Calculated properties

Boltzmann equation in r2SCAN run on Ta2MgLiS4Cl in P-6c2, temperature: 300 finished: average frequency-normalised phonon broadening at 300 K at the r2SCAN level = 2.0 %